- orthorhombic FeCo₅Rh₂ (Amm2, No. 38): r²SCAN highest magnetic moment on any atom 3.08 μ_B, saturation magnetization 1.71 T, absolute value of the spin polarization at E_F 68 %, energy of the lowest non-ferromagnetic order relative to the ferromagnetic state 37 meV per magnetic atom
- orthorhombic MoWTl₂O₈ (Immm, No. 71): PBEsol+DMFT long-time d-shell moment in the paramagnet (maximum over sites) 0.678 μ_B, largest unscreened (instantaneous) d-shell local moment 1.693 μ_B, quasiparticle mass enhancement 1.600
- triclinic Li₃Ni₅OF₁₁ (P1, No. 1): r2SCAN+U hole mass 12° off the bc-plane normal 3.4 mₑ, hole effective mass at 9° from the b axis 7.8 mₑ
- monoclinic Zn₂Si₂As₃P (C2, No. 5), at 300 K: r²SCAN κ_L ∥ a (within one 100 nm grain) 6.0 W/mK, b-axis lattice thermal conductivity of a single 100 nm grain 6.9 W/mK, lattice contribution to the thermal conductivity along c within one grain of size 100 nm 6.7 W/mK
- monoclinic SrSnCuSe₃ (P2₁/m, No. 11): HSE (remark: doubtful: the average over energy may be far from the value at the Fermi level itself, and can even change the other way) density of states within about 0.4 eV of the Fermi energy 0.346 states/eV per atom
- monoclinic RbHfSe₂F (P2₁/m, No. 11): r2SCAN+rVV10 shifted to the HSE06 gap refractive index n (λ → ∞) 2.28, ion-clamped dielectric constant 5.19, refractive index at 589 nm 2.54, long-wavelength Δn 0.536, Δn at 589 nm 0.924, energy at which direct absorption first reaches 1 per micrometre 2.50 eV
- Fm-3m Ag(111) on P63/mmc Ti(0001), fit 2: r2SCAN+rVV10 ideal work of separation 3.07 J/m^2, shortest nearest-neighbor distance across the interface 2.62 Å, work function of Ag minus that of Ti -0.240 eV
- Ba2Ti4O9F2 (C2/m), Cl on O's site, site 2a at 0 0 0, in the growth that favours it most: r2SCAN with HSE06 band edges (remark: further charges may be stable) charge-state 0 formation energy (E_F at the VB maximum) 2.40 eV
- trigonal Li₃CeP₂ (P3̄m1, No. 164): HSE calculated E_g 1.0 eV
- orthorhombic TaFeNiPt (Pmmm, No. 47): r²SCAN zz component of the Ta electric-field-gradient tensor in its principal axis system -4.45 ×10²¹ V/m², Ta NQCC (absolute value) 341 MHz, highest Ta NQR frequency 72.8 MHz, zz component of the Fe electric-field-gradient tensor in its principal axis system 3.08 ×10²¹ V/m², η_Q(Fe) 0.03
- spinel ZnGa2O4 (Fd-3m): r²SCAN elastic tensor component C33 271 GPa, elastic tensor component C44 119 GPa, elastic tensor component C66 119 GPa
- monoclinic Mg₅MnSe₆ (C2/m, No. 12): r2SCAN and PBEsol+U static dielectric constant ε_0 20
- hexagonal Dy(OH)₃ (P6₃/m, No. 176), free carriers (electrons): HSE Seebeck coefficient at 600 K and a carrier concentration of 1e+18 cm⁻³ -510 μV/K, Seebeck coefficient at 600 K and a carrier concentration of 1e+19 cm⁻³ -314 μV/K, Seebeck coefficient at 600 K and a carrier concentration of 1e+20 cm⁻³ -137 μV/K
- orthorhombic Ca₃Cu₄Sn₄ (Immm, No. 71): r²SCAN reflectivity at 450 nm 46 %, reflectivity at 550 nm 42 %, reflectivity at 633 nm 43 %, reflectivity at 650 nm 42 %
- hexagonal Zn₂Mo₃O₈ (P6₃mc, No. 186), Zn 2p level, reference: zinc, in space group 194: r²SCAN BE relative to the VBM 1020.31 eV, core-level shift -1.49 eV, initial-state shift -3.31 eV, core-hole screening contribution to the binding energy shift 1.81 eV
- tetragonal La₃Y₂Mg (P4/mmm, No. 123): r²SCAN density of states at the Fermi level 0.83 per eV per atom
- tetragonal Fe₃RhCo₂ (P4/mmm, No. 123), (110) facet, 6.0 Å film: HISS (remark: doubtful: it includes the strain energy of another functional's geometry) specific surface energy 2.4 J/m^2
- trigonal LiNpSnCl₆ (P3̄1c, No. 163): r2SCAN+rVV10 Np spin moment magnitude (with SOC) 3.55 μ_B, total spin moment M_spin with spin–orbit coupling (SOC) 3.88 μB per formula unit
- RbBS2 (R-3c): HSE calculated E_g 3.8 eV
- HfZrMnRu (P4mm): r²SCAN magnetic moment at the Hf site -0.30 μ_B, magnetic moment at the Zr site -0.39 μ_B, magnetic moment at the Mn site 3.17 μ_B, magnetic moment at the Ru site 0.04 μ_B
- LaYCl6 (R-3): HSE calculated E_g 6.0 eV
- triclinic BaP₈ (P1̄, No. 2), vacant Ba site: r2SCAN with HSE06 band edges (remark: further charges may be stable) (-/2-) level relative to the valence band maximum 0.31 eV, (-/2-) level's depth below the conduction band minimum 1.13 eV
- cubic SrTiO₃, +2.4% biaxial strain in the (111) plane, other dimensions held: GW (G0W0 from r2SCAN) calculated E_g 3.2 eV; vs measured: unstrained SrTiO3 (Pm-3m): band gap = 3.2 eV (bulk)
- a-Cu₁₅P₅W₈₀: r²SCAN (remark: a learned potential made the glass) harmonic phonon specific heat at 500 K 0.155 J g⁻¹ K⁻¹, harmonic phonon specific heat at 600 K 0.156 J g⁻¹ K⁻¹
- trigonal Fr₃HCl₂ (P3̄m1, No. 164): HSEsol calculated E_g^dir 3.942 eV, directionally averaged hole effective mass (harmonic mean) 5.764 mₑ, Voigt–Reuss–Hill shear modulus 6.19 GPa, Hill-averaged Young's modulus 15.83 GPa, elastic tensor component C11 18.73 GPa, elastic tensor component C12 6.80 GPa
- tetragonal HfGeS (P4/nmm, No. 129): r2SCAN+rVV10, for the best-conducting or the mean polarisation (remark: above a zero of ε1 at 1.19 eV that is too damped to count) lowest plasmon energy (best-conducting or mean polarization) 20.08 eV
- chalcopyrite CuBS₂(110) deposited on hexagonal CdSe(101̄0): r2SCAN+rVV10 ideal work of separation 0.379 J/m^2, shortest nearest-neighbor distance across the interface 2.21 Å, interface dipole barrier 0.271 eV
- trigonal SrAs₂O₆ (P3̄1m, No. 162), H at an interstitial site: r2SCAN with HSE06 band edges ZPL (h⁺ capture at q = -1) 4.45 eV, lattice relaxation energy for hole capture by the -1 charge state 1.41 eV, peak photon energy emitted if hole capture by the -1 charge state is radiative 3.05 eV, photoluminescence linewidth at 300 K for recombination of a valence-band hole with the defect in charge state -1 0.75 eV
- tetragonal BeCu₂Br₄ (I4̄2m, No. 121): GGA-PBEsol Debye temperature Θ_D from the average sound velocity 198.0 K
- trigonal Hf₂N₂S (P3̄m1, No. 164), substitutional Fe on the Hf site: r2SCAN with HSE06 band edges (remark: further charges may be stable) zero-phonon transition energy for electron capture by the q = 0 defect 1.48 eV, lattice relaxation energy for electron capture by the 0 charge state 0.56 eV, mean phonon energy E_ph for capture of an electron by the 0 charge state 73 meV, lower bound on the HR factor for electron capture at charge 0 7.6, configuration-coordinate crossing-point barrier for electron capture by the 0 charge state 0.38 eV, vertical emission energy for radiative electron capture by the 0 state 0.92 eV
- orthorhombic Y₂Cu₅Al₅ (Pmmm, No. 47): r²SCAN 11 component of the elastic stiffness tensor in Voigt notation 233 GPa, 12 component of the elastic stiffness tensor in Voigt notation 56.3 GPa, 13 component of the elastic stiffness tensor in Voigt notation 68.4 GPa, 22 component of the elastic stiffness tensor in Voigt notation 204 GPa, 23 component of the elastic stiffness tensor in Voigt notation 62.7 GPa, 33 component of the elastic stiffness tensor in Voigt notation 194 GPa
- orthorhombic Ti₂RhIr (Cmcm, No. 63): r²SCAN average interband ε₂ between 800 and 2500 nm 38